{"compound": "huntite-type B₄O₁₂Sc₃Y", "system": "electrons in the conduction band", "method": "r²SCAN + spin-orbit coupling", "remark": "The electrons are so heavy that they may hop rather than move in bands, which the calculation assumes", "maximum PF/τ at 300 K [×10¹⁰ W/(m K² s)]": 14, "maximum PF/τ at 600 K [×10¹⁰ W/(m K² s)]": 15, "maximum PF/τ at 900 K [×10¹⁰ W/(m K² s)]": 14}
{"compound": "CeHf3O8", "space_group": "P-1", "system": "holes", "method": "r²SCAN + spin-orbit coupling", "maximum PF/τ at 300 K [×10¹⁰ W/(m K² s)]": 11, "maximum PF/τ at 600 K [×10¹⁰ W/(m K² s)]": 13, "maximum PF/τ at 900 K [×10¹⁰ W/(m K² s)]": 15}
{"compound": "S₃Se₂Sr₆Te", "space_group": "C2/m, #12", "system": "electrons in the conduction band", "method": "HSE06 + spin-orbit coupling", "maximum PF/τ at 300 K [×10¹⁰ W/(m K² s)]": 10, "maximum PF/τ at 600 K [×10¹⁰ W/(m K² s)]": 28, "maximum PF/τ at 900 K [×10¹⁰ W/(m K² s)]": 48}
{"compound": "H₂MgO₆Se₂", "space_group": "P2₁/c, #14", "system": "holes", "method": "HSE06 + spin-orbit coupling", "remark": "The holes are so heavy that they may hop rather than move in bands, which the calculation assumes", "maximum PF/τ at 300 K [×10¹⁰ W/(m K² s)]": 9.9, "maximum PF/τ at 600 K [×10¹⁰ W/(m K² s)]": 9.2, "maximum PF/τ at 900 K [×10¹⁰ W/(m K² s)]": 7.8}
{"compound": "F₆NaSb", "space_group": "Fm3̄m, #225", "system": "holes", "method": "HSE06 + spin-orbit coupling", "remark": "The holes are so heavy that they may hop rather than move in bands, which the calculation assumes", "maximum PF/τ at 300 K [×10¹⁰ W/(m K² s)]": 21, "maximum PF/τ at 600 K [×10¹⁰ W/(m K² s)]": 21, "maximum PF/τ at 900 K [×10¹⁰ W/(m K² s)]": 18}
{"compound": "Bi₃NbO₇", "space_group": "P1̄, #2", "system": "electrons in the conduction band", "method": "HSE06 + spin-orbit coupling", "maximum PF/τ at 300 K [×10¹⁰ W/(m K² s)]": 14, "maximum PF/τ at 600 K [×10¹⁰ W/(m K² s)]": 17, "maximum PF/τ at 900 K [×10¹⁰ W/(m K² s)]": 16}
{"compound": "Ca₄SSb₂", "space_group": "I4̄2d, #122", "system": "electrons in the conduction band", "method": "HSE06 + spin-orbit coupling", "maximum PF/τ at 300 K [×10¹⁰ W/(m K² s)]": 12, "maximum PF/τ at 600 K [×10¹⁰ W/(m K² s)]": 29, "maximum PF/τ at 900 K [×10¹⁰ W/(m K² s)]": 39}
{"compound": "Al₂O₈Si₂Sr", "space_group": "C2/c, #15", "system": "electrons in the conduction band", "method": "r²SCAN + spin-orbit coupling", "maximum PF/τ at 300 K [×10¹⁰ W/(m K² s)]": 2.9, "maximum PF/τ at 600 K [×10¹⁰ W/(m K² s)]": 7.9, "maximum PF/τ at 900 K [×10¹⁰ W/(m K² s)]": 15}
{"compound": "NaBrO3", "space_group": "P213", "system": "holes", "method": "r²SCAN + spin-orbit coupling", "remark": "The holes are so heavy that they may hop rather than move in bands, which the calculation assumes", "maximum PF/τ at 300 K [×10¹⁰ W/(m K² s)]": 15, "maximum PF/τ at 600 K [×10¹⁰ W/(m K² s)]": 12, "maximum PF/τ at 900 K [×10¹⁰ W/(m K² s)]": 9.6}
{"compound": "O₇Sr₂V₂", "space_group": "C2/m, #12", "system": "electrons in the conduction band", "method": "r²SCAN + spin-orbit coupling", "maximum PF/τ at 300 K [×10¹⁰ W/(m K² s)]": 15, "maximum PF/τ at 600 K [×10¹⁰ W/(m K² s)]": 17, "maximum PF/τ at 900 K [×10¹⁰ W/(m K² s)]": 15}
{"compound": "As₄Ca₃Cu₂Mg₂", "space_group": "P3̄m1, #164", "system": "electrons in the conduction band", "method": "r²SCAN + spin-orbit coupling", "remark": "The undoped crystal's own electrons and holes change the coefficient by 10 μV/K or more up to 10¹⁸ per cm³ at 600 K and up to 10¹⁹ at 900 K, and the second set's often at heavier doping and lower temperature too. Those values, of which some even have their sign reversed, hang on the gap, and on giving electrons and holes the same relaxation time. r2SCAN usually makes a gap too narrow. HSE06 gives these bands a gap of 0.87 eV", "peak τ-scaled power factor σS²/τ at 300 K under the constraint abs(S) ≥ 100 μV K⁻¹ [×10¹⁰ W/(m K² s)]": 13}
{"compound": "Mg2ZrO4", "space_group": "C2/m", "system": "electrons", "method": "HSE06 + spin-orbit coupling", "maximum PF/τ at 300 K [×10¹⁰ W/(m K² s)]": 4.9, "maximum PF/τ at 600 K [×10¹⁰ W/(m K² s)]": 16, "maximum PF/τ at 900 K [×10¹⁰ W/(m K² s)]": 28}
{"compound": "MoN₂", "space_group": "P6₃/mmc, #194", "system": "electrons in the conduction band", "method": "r²SCAN + spin-orbit coupling", "remark": "The undoped crystal's own electrons and holes change the coefficient by 10 μV/K or more up to 10¹⁸ per cm³ at 900 K, and the second set's often at heavier doping and lower temperature too. Those values hang on the gap, and on giving electrons and holes the same relaxation time. r2SCAN usually makes a gap too narrow. HSE06 gives these bands a gap of 1.50 eV", "maximum PF/τ at 300 K [×10¹⁰ W/(m K² s)]": 39, "maximum PF/τ at 600 K [×10¹⁰ W/(m K² s)]": 91, "maximum PF/τ at 900 K [×10¹⁰ W/(m K² s)]": 130}
{"compound": "LaY3O6", "space_group": "Ia-3", "system": "holes", "method": "r²SCAN + spin-orbit coupling", "maximum PF/τ at 300 K [×10¹⁰ W/(m K² s)]": 9.9, "maximum PF/τ at 600 K [×10¹⁰ W/(m K² s)]": 14, "maximum PF/τ at 900 K [×10¹⁰ W/(m K² s)]": 16}
{"compound": "kyawthuite (BiO₄Sb)", "space_group": "C2/c, #15", "system": "holes", "method": "r²SCAN + spin-orbit coupling", "maximum PF/τ at 300 K [×10¹⁰ W/(m K² s)]": 10, "maximum PF/τ at 600 K [×10¹⁰ W/(m K² s)]": 24, "maximum PF/τ at 900 K [×10¹⁰ W/(m K² s)]": 31}
{"compound": "TmP5", "space_group": "P21/m", "system": "electrons", "method": "r²SCAN + spin-orbit coupling", "remark": "The undoped crystal's own electrons and holes change the coefficient by 10 μV/K or more up to 10¹⁹ per cm³ at 600 K and up to 10¹⁹ at 900 K, and the second set's often at heavier doping and lower temperature too. Those values hang on the gap, and on giving electrons and holes the same relaxation time. r2SCAN usually makes a gap too narrow. In the DFT code and without spin-orbit coupling, HSE06 gives these bands a gap of 0.69 eV", "peak τ-scaled power factor σS²/τ at 600 K under the constraint abs(S) ≥ 100 μV K⁻¹ [×10¹⁰ W/(m K² s)]": 11}